Tl2NiSnTe4 (thallium nickel tin telluride) [I-42m]; PET-OMat-S (machine-learned potential) (remark: doubtful: it relaxed to a cell whose proportions differ from the given one's by over 8%); unit cell volume: 519.5 Å³; number of formula units Z: 2
AgAsSe2 [R-3m]; r²SCAN; conventional cell volume (hexagonal axes): 257.4 Å³; number of atoms in the cell: 12; volume per atom: 21.45 Å³
Hf2FeCu intermetallic [Fm-3m]; r²SCAN; volume of the conventional unit cell: 260.0 Å³; number of atoms in the cell: 16
Ag3CuSn2 intermetallic [Immm]; PET-OMat-S (machine-learned potential); conventional cell volume (12 atoms): 239.5 Å³
Y2NiInGe5 (yttrium nickel indium germanide) [Amm2]; r²SCAN; unit cell volume (Z = 2): 361.8 Å³
Cs3LaBr6 [C2/c]; r2SCAN+rVV10; cell volume V: 3286 Å³; number of formula units Z: 8
ScNi4Ga intermetallic [Cmmm]; HSEsol; conventional cell volume: 152.1 Å³; number of formula units Z: 2
LaSi3As5 [P1]; r2SCAN+rVV10; unit cell volume: 429.8 Å³; number of formula units Z: 2
HfZr3O8 [P422]; r²SCAN; conventional cell volume: 133.4 Å³; number of formula units Z: 1
NdC3O6H3 [R3m]; PET-OMat-S (machine-learned potential); volume of the conventional unit cell (hexagonal axes, 39 atoms): 410.0 Å³; volume per atom: 10.51 Å³
CdGa2Te2Se2 [C2]; r²SCAN; volume of the conventional unit cell (Z = 2): 412.9 Å³
BaScSiP3 [Cmcm]; r2SCAN+rVV10; unit cell volume (24 atoms): 547.0 Å³
Pt2Au2ZrO5 (platinum gold zirconium oxide) [Pmn21]; r²SCAN; volume of the conventional unit cell (Z = 4): 530.4 Å³
VFeCo4Ga2 [R-3m]; r²SCAN; cell volume V (hexagonal axes): 279.8 Å³; number of formula units Z: 3; volume per atom: 11.66 Å³
bismuth antimonide (BiSb) [R3m]; r2SCAN+rVV10; unit cell volume (hexagonal axes, 6 atoms): 199.1 Å³
TiGeSi [C2/c]; PBEsol; unit cell volume (12 atoms): 176.1 Å³; volume per atom: 14.67 Å³
Sr4Ir2Pt2C3N [Fmmm]; r²SCAN; unit cell volume: 938.9 Å³; number of atoms in the cell: 48
Cu3RuF7 (copper ruthenium fluoride) [Cm]; PBEsol; unit-cell volume: 280.1 Å³; number of atoms in the cell: 22
Ba2AgZn2Al intermetallic [Ibam]; r²SCAN; unit-cell volume (Z = 4): 692.2 Å³
CaNdAlTiO6 [Pc]; r²SCAN; unit cell volume (Z = 2): 218.6 Å³
MnP-type platinum monogermanide; PBE; unit cell volume: 134.9 Å³; number of atoms in the cell: 8
Ca2HFBr2 [P-4m2]; MS2; unit cell volume (6 atoms): 123.2 Å³
Sn5STe4 [Imm2]; r²SCAN; unit cell volume (20 atoms): 631.0 Å³
PtAuNi2Si2 (platinum gold nickel silicide) [P3m1]; PET-OMAD-S (machine-learned potential); volume of the unit cell: 81.88 Å³; number of formula units Z: 1; volume per atom: 13.65 Å³